First-principles data

## zirconium aluminum sulfide (Zr6Al2S) (P21/c)
r2SCAN meta-GGA results
zirconium 4d density of states at the Fermi energy per eV per zirconium atom: 1.08
aluminum 3p density of states at the Fermi energy per eV per aluminum atom: 0.29
sulfur 3p density of states at the Fermi energy per eV per sulfur atom: 0.064

## Sc4PtCu2Al (R-3m)
r2SCAN meta-GGA results
scandium 3d density of states at the Fermi energy per eV per scandium atom: 0.88
platinum 5d density of states at the Fermi energy per eV per platinum atom: 0.13
copper 3d density of states at the Fermi energy per eV per copper atom: 0.13
aluminum 3p density of states at the Fermi energy per eV per aluminum atom: 0.38

## barium platinum gold silicide (Ba2Pt3AuSi4) (P-4m2)
r2SCAN meta-GGA results
barium 5d density of states at the Fermi energy per eV per barium atom: 0.52
platinum 5d density of states at the Fermi energy per eV per platinum atom: 0.27
gold 5d density of states at the Fermi energy per eV per gold atom: 0.16
silicon 3p density of states at the Fermi energy per eV per silicon atom: 0.55

## Ba2MgZn4Al3 (P-4m2)
r2SCAN meta-GGA results
barium 5d density of states at the Fermi energy per eV per barium atom: 0.75
zinc 3d density of states at the Fermi energy per eV per zinc atom: 0.011
aluminum 3p density of states at the Fermi energy per eV per aluminum atom: 0.60

## intermetallic CaCuAl (P-62m)
r2SCAN meta-GGA results
calcium 3d density of states at the Fermi energy per eV per calcium atom: 0.50
copper 3d density of states at the Fermi energy per eV per copper atom: 0.081
aluminum 3p density of states at the Fermi energy per eV per aluminum atom: 0.50

## LiPuAs2 (Pm)
r2SCAN meta-GGA results
plutonium 6d density of states at the Fermi energy per eV per plutonium atom: 0.046
plutonium 5f density of states at the Fermi energy per eV per plutonium atom: 0.31
arsenic 4s density of states at the Fermi energy per eV per arsenic atom: 0.004
arsenic 4p density of states at the Fermi energy per eV per arsenic atom: 0.059

## Y6CTe3S2 (C2/m)
r2SCAN meta-GGA results
yttrium 4d density of states at the Fermi energy per eV per yttrium atom: 0.67
carbon 2p density of states at the Fermi energy per eV per carbon atom: 0.081
tellurium 5s density of states at the Fermi energy per eV per tellurium atom: 0.007
tellurium 5p density of states at the Fermi energy per eV per tellurium atom: 0.089
sulfur 3p density of states at the Fermi energy per eV per sulfur atom: 0.050

## SrAg2Si2 (P4/nmm)
r2SCAN meta-GGA results
strontium 4d density of states at the Fermi energy per eV per strontium atom: 0.32
silver 4d density of states at the Fermi energy per eV per silver atom: 0.092
silicon 3p density of states at the Fermi energy per eV per silicon atom: 0.52

## titanium nickel silicide (Ti3NiSi3) (C2/m)
r2SCAN meta-GGA results
titanium 3d density of states at the Fermi energy per eV per titanium atom: 1.00
nickel 3d density of states at the Fermi energy per eV per nickel atom: 0.47
silicon 3p density of states at the Fermi energy per eV per silicon atom: 0.10

## ordered V2In0.5Al0.5 (P4/mmm)
r2SCAN meta-GGA results
vanadium 3d density of states at the Fermi energy per eV per vanadium atom: 1.46
indium 5s density of states at the Fermi energy per eV per indium atom: 0.047
indium 5p density of states at the Fermi energy per eV per indium atom: 0.20
aluminum 3p density of states at the Fermi energy per eV per aluminum atom: 0.17

## intermetallic Sc4Ir2PtZn (R-3m)
r2SCAN meta-GGA results
scandium 3d density of states at the Fermi energy per eV per scandium atom: 0.29
iridium 5d density of states at the Fermi energy per eV per iridium atom: 0.33
platinum 5d density of states at the Fermi energy per eV per platinum atom: 0.22
zinc 3d density of states at the Fermi energy per eV per zinc atom: 0.007

## intermetallic Cu5ZnAl2 (I41/amd)
r2SCAN meta-GGA results
copper 3d density of states at the Fermi energy per eV per copper atom: 0.071
zinc 3d density of states at the Fermi energy per eV per zinc atom: 0.009
aluminum 3p density of states at the Fermi energy per eV per aluminum atom: 0.34

## palladium zinc boride (Pd3ZnB) (Cc)
r2SCAN meta-GGA results
palladium 4d density of states at the Fermi energy per eV per palladium atom: 0.13
zinc 3d density of states at the Fermi energy per eV per zinc atom: 0.004
boron 2p density of states at the Fermi energy per eV per boron atom: 0.22

## BaTi2P2O (P4/mmm)
r2SCAN meta-GGA results
barium 5d density of states at the Fermi energy per eV per barium atom: 0.090
titanium 3d density of states at the Fermi energy per eV per titanium atom: 0.42
phosphorus 3p density of states at the Fermi energy per eV per phosphorus atom: 0.15
oxygen 2p density of states at the Fermi energy per eV per oxygen atom: 0.018

## ScHfNb2C4 (R3m)
r2SCAN meta-GGA results
scandium 3d density of states at the Fermi energy per eV per scandium atom: 0.15
hafnium 5d density of states at the Fermi energy per eV per hafnium atom: 0.10
niobium 4d density of states at the Fermi energy per eV per niobium atom: 0.47
carbon 2p density of states at the Fermi energy per eV per carbon atom: 0.21

## calcium palladium tin phosphide (Ca3Pd4Sn2P2) (P-3m1)
r2SCAN meta-GGA results
calcium 3d density of states at the Fermi energy per eV per calcium atom: 0.14
palladium 4d density of states at the Fermi energy per eV per palladium atom: 0.17
tin 5s density of states at the Fermi energy per eV per tin atom: 0.040
tin 5p density of states at the Fermi energy per eV per tin atom: 0.28
phosphorus 3p density of states at the Fermi energy per eV per phosphorus atom: 0.27

## BaCrSe3 (C2221)
r2SCAN+rVV10 results
barium 5d density of states at the Fermi energy per eV per barium atom: 0.10
chromium 3d density of states at the Fermi energy per eV per chromium atom: 0.33
selenium 4p density of states at the Fermi energy per eV per selenium atom: 0.68

## MgIrB4 (Pbam)
r2SCAN meta-GGA results
iridium 5d density of states at the Fermi energy per eV per iridium atom: 0.26
boron 2p density of states at the Fermi energy per eV per boron atom: 0.097

## ordered HfIn0.5Al0.5 (P4/mmm)
r2SCAN meta-GGA results
hafnium 5d density of states at the Fermi energy per eV per hafnium atom: 1.01
indium 5s density of states at the Fermi energy per eV per indium atom: 0.017
indium 5p density of states at the Fermi energy per eV per indium atom: 0.26
aluminum 3p density of states at the Fermi energy per eV per aluminum atom: 0.19

## U3Np2PuN6 (C2/m)
r2SCAN meta-GGA results
nitrogen 2p density of states at the Fermi energy per eV per nitrogen atom: 0.023

## LaAuAl (Pnma)
r2SCAN meta-GGA results
lanthanum 5d density of states at the Fermi energy per eV per lanthanum atom: 1.08
lanthanum 4f density of states at the Fermi energy per eV per lanthanum atom: 0.13
gold 5d density of states at the Fermi energy per eV per gold atom: 0.12
aluminum 3p density of states at the Fermi energy per eV per aluminum atom: 0.83

## niobium iron phosphide (NbFeP2) (Pnma)
r2SCAN meta-GGA results
niobium 4d density of states at the Fermi energy per eV per niobium atom: 0.57
iron 3d density of states at the Fermi energy per eV per iron atom: 0.89
phosphorus 3p density of states at the Fermi energy per eV per phosphorus atom: 0.11

## CrV2Se4S2 (P3m1)
r2SCAN+rVV10 results
chromium 3d density of states at the Fermi energy per eV per chromium atom: 1.12
vanadium 3d density of states at the Fermi energy per eV per vanadium atom: 0.096
selenium 4p density of states at the Fermi energy per eV per selenium atom: 0.023
sulfur 3p density of states at the Fermi energy per eV per sulfur atom: 0.37

## LaIr2GaGe (P4/nmm)
r2SCAN meta-GGA results
lanthanum 5d density of states at the Fermi energy per eV per lanthanum atom: 0.72
lanthanum 4f density of states at the Fermi energy per eV per lanthanum atom: 0.11
iridium 5d density of states at the Fermi energy per eV per iridium atom: 0.44
gallium 4s density of states at the Fermi energy per eV per gallium atom: 0.063
gallium 4p density of states at the Fermi energy per eV per gallium atom: 0.62
germanium 4s density of states at the Fermi energy per eV per germanium atom: 0.052